Computed values

| Formula | Space group | System | Theory | Remark | ΔE$_{sub}$ [eV] |
|---|---|---|---|---|---|
| tetragonal CoAl$_2$S$_4$ (cobalt aluminum sulfide) | #141 | Hg$_\text{Al}$, substituted fraction x = 1/8 | HSE06 | not the ground state; doubtful: it includes the strain energy of another functional's geometry | 4.51 |
| orthorhombic plutonium tribromide | #63 | Cd$_\text{Pu}$, substituted fraction x = 1/6 | rVV10 | - | 4.17 |
| trigonal Cr$_4$VTe$_8$ (chromium vanadium telluride) | #164 | Cd$_\text{Cr}$ (8-fold site), substituted fraction x = 1/8 | r²SCAN | - | 0.50 |
| In2Al2PSb3 | Pm | Ge substituting for Sb (site 1 of 3), 1 in 12 | mBEEF | doubtful: it includes the strain energy of another functional's geometry | 0.50 |
| benitoite-type BaSi$_4$O$_9$ | - | Cd$_\text{Si}$ (6-fold site), substituted fraction x = 1/8 | r²SCAN | - | 9.40 |
| GaAl7Sb8 | P3m1 | Sn substituting for Al (site 3 of 7), 1 in 21 | r²SCAN | - | 1.24 |
| tetragonal V$_5$Se$_4$ (vanadium selenide) | #87 | Pb$_\text{V}$ (7-fold site), substituted fraction x = 1/15 | PET-MAD-S 1.6 (machine-learned potential) | - | 3.02 |
| monoclinic intermetallic La$_4$RhIn | #15 | Cd$_\text{In}$, substituted fraction x = 1/4 | r²SCAN | - | 0.71 |
| AgFeZr2F11 | C2/m | Hf substituting for Zr, 1 in 4 | mBEEF | doubtful: it includes the strain energy of another functional's geometry | -0.17 |
| tetragonal MgCdHg$_6$S$_8$ (magnesium cadmium mercury sulfide) | #111 | Br$_\text{S}$ (next to 1 Cd and 3 Hg), substituted fraction x = 1/16 | PBEsol | - | -0.04 |
| CdI2-type silicon disulfide | #164 | Se$_\text{Si}$, substituted fraction x = 1/9 | LDA | doubtful: it includes the strain energy of another functional's geometry | 2.49 |
| Si2CN4 | Pc | Se substituting for Si, 1 in 8 | LDA | - | 6.44 |
| AlB2-type yttrium disilicide | - | Be$_\text{Si}$, substituted fraction x = 1/16 | PET-OMat-S (machine-learned potential) | - | -0.75 |
| orthorhombic strontium orthostannate | #64 | Ta$_\text{Sn}$, substituted fraction x = 1/4 | PET-OMat-S+D3(BJ) (machine-learned potential) | - | -3.44 |
| orthorhombic Zr$_3$WN$_6$ (zirconium tungsten nitride) | #36 | Mo$_\text{W}$, substituted fraction x = 1/4 | PET-OMAD-S (machine-learned potential) | - | 0.29 |
| tetragonal TiWPt$_2$Si$_4$ (titanium tungsten platinum silicide) | #123 | vanadium atom occupying a Ti lattice site, substituted fraction x = 1/4 | HSE06 | doubtful | 0.36 |